First-principles data

We ran r2SCAN+rVV10 on trigonal InGaSeS in P-3m1 (at 300 K) and found that its frequency below which heat is carried (50%) is 54 cm-1 and its frequency below which heat is carried (90%) is 97 cm-1.
We ran r2SCAN+U on the lanthanum–nickel anti-site defect pair in orthorhombic La4Ni3O10 in Cmce (charge: 0) and found that its energy to exchange two nearby atoms is 4.73 eV.
When CaLuO(BO3) in Pnma is calculated with r²SCAN, the rms displacement at 298 K (Ca, a) is 0.073 Å, the rms displacement at 298 K (Ca, b) is 0.079 Å, the rms displacement at 298 K (Ca, c) is 0.085 Å, the rms displacement at 298 K (Lu, a) is 0.066 Å, the rms displacement at 298 K (Lu, b) is 0.065 Å and the rms displacement at 298 K (Lu, c) is 0.074 Å.
When tetragonal MoSi2 is calculated with B3LYP, the bulk modulus is 198 GPa. When it is measured, the bulk modulus is 210 GPa.
We ran r2SCAN with spin–orbit coupling on free carriers (electrons) in rhombohedral PtS2 in R-3m and found that its Seebeck coefficient at 300 K (doping 1e+18 per cm³) is -559 μV/K, its Seebeck coefficient at 300 K (doping 1e+19 per cm³) is -362 μV/K, its Seebeck coefficient at 300 K (doping 1e+20 per cm³) is -179 μV/K and its Seebeck coefficient at 300 K (doping 1e+21 per cm³) is -83 μV/K.
We ran r²SCAN on orthorhombic AlIn2Ga2N5 in Immm and found that its density is 7.292 g/cm³, its mean distance to the nearest neighbour is 2.128 Å, its lattice constant a is 3.090 Å, its lattice constant b is 4.422 Å, its lattice constant c is 15.53 Å and its mean distance from the Al site to its 6 nearest neighbours is 2.158 Å.
We ran r²SCAN on monoclinic FeRh3Ir in P2_1/m and found that its resistivity times mean free path along worst axis is 13.6 ×10⁻¹⁶ Ω m².
When trigonal Ho2O2Se in P-3m1 is calculated with r²SCAN, the formation energy is -3.5 eV/atom.
We ran r²SCAN on cattierite (CoS2) and found that its electrons per atom (filled shells, Co 3d) is 7.7, its band centre from the Fermi level (filled shells, Co 3d) is -2.18 eV, its electrons per atom (filled shells, S 3p) is 4.3 and its band centre from the Fermi level (filled shells, S 3p) is -5.31 eV.
We ran PBEsol on VGa in Cmcm (+0.75% biaxial strain in the (001) plane) and found that its lowest optical phonon at the zone centre (negative if imaginary) is 22.60 cm⁻¹.
When the (111) surface of monoclinic BaCaFeF7 in P2/c (F termination above 3 F) is calculated with r2SCAN+U, the moment within spheres of topmost atoms (Fe) is 3.94 μB.
When triclinic Cs6Bi4O9 in P-1 is calculated with HSE06, the computed least direct gap is 3.50 eV, the computed band gap with spin-orbit coupling is 3.41 eV and the computed least direct gap with spin-orbit coupling is 3.42 eV.
We ran HSE06 on the (110) surface of cubic LiZrRhPb in F-43m (13.7 Å film) and found that its computed smallest direct gap is 0.256 eV.
When the (110) surface of rock salt SrSe (half a layer of SrSe termination above SrSe) is calculated with r2SCAN+rVV10, the outer atoms move out from slab middle (Sr) is -0.21 Å and the outer atoms move out from slab middle (Se) is -0.04 Å.
We ran r2SCAN+rVV10 on rhombohedral Pd3In2Bi2 in R-3m and found that its elastic constant (C11) is 132 GPa, its elastic constant (C12) is 77.9 GPa, its elastic constant (C13) is 45.7 GPa, its elastic constant (C33) is 52.4 GPa, its elastic constant (C44) is 18.8 GPa and its elastic constant (C14) is -0.2 GPa.
When electrons in Ba2PdF6 in Cmce is calculated with HSE06 with spin–orbit coupling (remark: The electrons are so heavy that they may hop rather than move in bands, which the calculation assumes), the Seebeck coefficient at 300 K (doping 1e+18 per cm³) is -790 μV/K, the Seebeck coefficient at 300 K (doping 1e+19 per cm³) is -592 μV/K, the Seebeck coefficient at 300 K (doping 1e+20 per cm³) is -393 μV/K and the Seebeck coefficient at 300 K (doping 1e+21 per cm³) is -191 μV/K.
When monoclinic YScAu6 in C2/m is calculated with r²SCAN, the plasma frequency is 5.34 eV, the rms Fermi velocity is 6.93 ×10⁵ m/s, the resistivity times mean free path is 12.9 ×10⁻¹⁶ Ω m², the lowest plasma frequency is 4.81 eV, the highest plasma frequency is 5.70 eV and the resistivity times mean free path along best axis is 11.5 ×10⁻¹⁶ Ω m².
We ran r2SCAN+D3(BJ) on monoclinic MgZnPb2Br8 in C2/m and found that its volume is 31 Å³/atom.
When BaSm2PdO5 in P4/mbm (at 300 K) is calculated with r²SCAN, the lattice thermal conductivity (a) is 3.0 W/(m K), the lattice thermal conductivity (b) is 3.0 W/(m K) and the lattice thermal conductivity (c) is 3.6 W/(m K).
When orthorhombic CuMoTeO6 in P2_12_12 (at 300 K) is calculated with r2SCAN+rVV10, the frequency below which heat is carried (50%) is 50 cm-1 and the frequency below which heat is carried (90%) is 210 cm-1.
When orthorhombic Y2RhAuAl4 in Amm2 is calculated with r²SCAN, the computed band gap is 0.0 eV.
We ran r2SCAN+rVV10 on Sb21Se79 glass and found that its harmonic heat capacity (500 K) is 0.279 J/(g K) and its harmonic heat capacity (600 K) is 0.281 J/(g K).
When monoclinic LiMn2F7 in C2/c is calculated with r2SCAN+U (remark: the magnetic order is undecided), the largest atomic moment is 3.29 μB, the magnetisation is 0.82 T and the lead of parallel spins over the best other order is 0.0 meV per magnetic atom.
When amorphous silicon titanium aluminum oxide (Ti/(Si+Ti+Al) = 0.07, Al/(Si+Ti+Al) = 0.05) is calculated with r2SCAN+rVV10 (remark: a learned potential made the glass), the mean Born charge (Al) is 2.49 e, the mean Born charge (O) is -1.66 e, the mean Born charge (Si) is 3.28 e and the mean Born charge (Ti) is 3.70 e.